Q: What does SCAN give for CsCl-type RhMg (space group Pm-3m)?
A: The mean Fermi speed is 7.111 10⁵ m/s.

Q: What does r²SCAN+rVV10 give for cubic ZrN(100) on tetragonal HfSiO₄(101), fit 2 (remark: this method failed a lab check: work of separation)?
A: The ideal work of separation (W_sep) is 1.72 J/m^2.

Task: estimate the HSE06 result for Rb₅HCl₄ (space group Immm, #71).
Answer: theoretical min. direct gap 4.90 eV and theoretical band-gap energy (incl. SOC) 4.44 eV

Q: What does PBEsol give for the (100) surface plane of CaCoSi (space group P4/nmm, #129) (5.8 Å thick)?
A: The surface energy γ is 1.35 J/m^2.

Task: estimate the r2SCAN result for Co₅Pt₇ (space group Cm, #8).
Answer: N_3d(EF) of Co in states/(eV·Co atom) 0.65 and N_5d(EF) of Pt in states/(eV·Pt atom) 0.44

Task: estimate the PBEsol result for Nb₃VGa₂C₂ (space group P3m1, #156).
Answer: incompressibility 191 GPa

Task: estimate the r²SCAN+rVV10 result for AgBiNpS₄ (space group Imma, #74).
Answer: maximum integrated spin magnetization within an atomic sphere 2.94 Bohr magnetons

Q: What does HSE06 give for Zr₅Se₆Te₄ (space group P3̄m1, #164) (+0.5% (0001) biaxial strain)?
A: The D(E) averaged from about 0.4 eV below to about 0.4 eV above EF is 0.175 states/eV per atom.

Q: What does r2SCAN give for La₂PdSn (space group Amm2, #38)?
A: The N_5d(EF) of La in states/(eV·La atom) is 0.34, the N_4f(EF) of La in states/(eV·La atom) is 0.059, the N_4d(EF) of Pd in states/(eV·Pd atom) is 0.087, the N_5s(EF) of Sn in states/(eV·Sn atom) is 0.016 and the N_5p(EF) of Sn in states/(eV·Sn atom) is 0.39.

Task: estimate the r²SCAN+rVV10 with HSE06 band edges result for the Fe(Ag) defect in TlAgTe (space group Pnma, #62).
Answer: (+2/+1) CTL above the VBM 0.10 eV, (+2/+1) CTL below the CBM 0.99 eV, (+1/0) CTL above the VBM 0.82 eV and (+1/0) CTL below the CBM 0.26 eV

Task: estimate the r²SCAN+rVV10 result for NbOIBr₂ (space group C2, #5).
Answer: incompressibility 18 GPa

Q: What does r²SCAN+SOC give for electrons as charge carriers in orthorhombic silver sulfate (space group Fddd, #70)?
A: The peak relaxation-time-normalized power factor at room temperature is 2.9 ×10¹⁰ W/(m K² s), the peak relaxation-time-normalized power factor at 600 K is 8.0 ×10¹⁰ W/(m K² s) and the peak relaxation-time-normalized power factor at 900 K is 14 ×10¹⁰ W/(m K² s).

Task: estimate the r²SCAN+rVV10 result for the (102) surface plane of AgCuIn₂Se₄ (space group I4̄2m, #121) (top layer Se, then AgCuIn₂Se₂).
Answer: surface energy γ 0.49 J/m^2

Task: estimate the r2SCAN result for MgPd₉In₂ (space group P4/mmm, #123).
Answer: single-crystal elastic constant C11 175 GPa, single-crystal elastic constant C12 145 GPa, single-crystal elastic constant C13 144 GPa, single-crystal elastic constant C33 173 GPa, single-crystal elastic constant C44 67.6 GPa and single-crystal elastic constant C66 67.7 GPa

Task: estimate the r²SCAN+rVV10 result for C25H30Cl2FeN6O8 (space group P1).
Answer: hole effective mass along [100] 6.8 m0

Task: estimate the r2SCAN result for K₂TlPaF₈ (space group I4̄m2, #119).
Answer: energy above the convex hull 6 meV atom⁻¹, cohesive energy 4.89 eV per atom, density 5.13 g/cm³ and formation energy with SOC -3.448 eV per atom